ZnIn2TeS3 in #1
functional: r²SCAN+rVV10
C24: -6.1 GPa
C25: 1.4 GPa
C26: 5.3 GPa
C34: -6.6 GPa
C35: -6.3 GPa
C36: 1.1 GPa

potassium gallium hydride in #62
functional: r²SCAN
C44: 4.8 GPa
C55: 7.8 GPa
C66: 10.2 GPa

SrPdRhO6 in #149
functional: r²SCAN and HSE06
C11: 194 GPa
C12: 104 GPa
C13: 67.6 GPa
C33: 106 GPa
C44: 41.5 GPa
C15: -13.3 GPa

LiSAF in #14
functional: r²SCAN
C46: 8.9 GPa

C8H10Cl2N6Zn in #15
functional: r²SCAN+rVV10
C46: -1.0 GPa

La3Fe2Al3 in #12
functional: r²SCAN
C44: 38.7 GPa
C55: 7.6 GPa
C66: 55.5 GPa
C15: 6.3 GPa
C25: -0.2 GPa
C35: -3.2 GPa

Ba2Zn2AsPO in #8
functional: r²SCAN
C46: 5.2 GPa

Er2FeC4 in Ibam
functional: r²SCAN
C11: 342 GPa
C12: 148 GPa
C13: 51.8 GPa
C22: 214 GPa
C23: 70.9 GPa
C33: 376 GPa

BaNi(SeO3)2 in #15
functional: r²SCAN+U
C11: 69.6 GPa
C12: 32.7 GPa
C13: 39.3 GPa
C22: 80.1 GPa
C23: 46.7 GPa
C33: 102 GPa

Mg3Mo2O8(SeO3) in #2
functional: r²SCAN
C44: 42.6 GPa
C55: 51.5 GPa
C66: 44.2 GPa
C14: 3.3 GPa
C15: 8.7 GPa
C16: -0.1 GPa

CuAuIn in #74
functional: r²SCAN
C11: 129 GPa
C12: 72.7 GPa
C13: 97.6 GPa
C22: 164 GPa
C23: 98.5 GPa
C33: 136 GPa

Sc5SiS5 in #12
functional: r²SCAN
C44: 46.5 GPa
C55: 66.7 GPa
C66: 46.9 GPa
C15: -12.9 GPa
C25: 0.8 GPa
C35: 16.4 GPa

Rh2In5 in C2/m
functional: r²SCAN
C44: 62.6 GPa
C55: 21.6 GPa
C66: 45.9 GPa
C15: -12.2 GPa
C25: 2.7 GPa
C35: 11.6 GPa

Y3PdPt2In3 in P-62m
functional: r²SCAN
C11: 155 GPa
C12: 81.0 GPa
C13: 88.5 GPa
C33: 124 GPa
C44: 54.1 GPa

Sr3Ga10TiO20 in #12
functional: r²SCAN
C44: 69.0 GPa
C55: 55.1 GPa
C66: 31.5 GPa
C15: 10.0 GPa
C25: 12.0 GPa
C35: 1.0 GPa

SrAg2O2 in #141
functional: r²SCAN
C11: 92.0 GPa
C12: 39.3 GPa
C13: 72.2 GPa
C44: 13.8 GPa

CuBSe2 in #33
functional: r²SCAN
C11: 170 GPa
C12: 66.6 GPa
C13: 46.2 GPa
C22: 173 GPa
C23: 46.6 GPa
C33: 208 GPa

Sc2Co2Sn in #65
functional: r²SCAN
C11: 124 GPa
C12: 80.4 GPa
C13: 80.6 GPa
C22: 187 GPa
C23: 59.0 GPa
C33: 130 GPa

Y2SnF8 in #12
functional: r²SCAN
remark: elastically unstable
C46: -7.8 GPa

MoIr5 in #65
functional: r²SCAN
C11: 589 GPa
C12: 255 GPa
C13: 246 GPa
C22: 588 GPa
C23: 239 GPa
C33: 591 GPa

sodium zinc orthosilicate in #33
functional: r²SCAN
C44: 54.2 GPa
C55: 51.1 GPa
C66: 20.8 GPa

Y6P3Se2S in #12
functional: r²SCAN
C11: 194 GPa
C12: 30.4 GPa
C13: 35.1 GPa
C22: 164 GPa
C23: 71.5 GPa
C33: 155 GPa

Fe3Ir2Pt in P4/mmm
functional: r²SCAN
C11: 410 GPa
C12: 82.3 GPa
C13: 206 GPa
C33: 326 GPa
C44: 150 GPa
C66: 88.4 GPa

Cu3VTe3Se in #160
functional: r²SCAN
C11: 68.5 GPa
C12: 22.9 GPa
C13: 19.7 GPa
C33: 59.3 GPa
C44: 20.7 GPa
C14: 0.6 GPa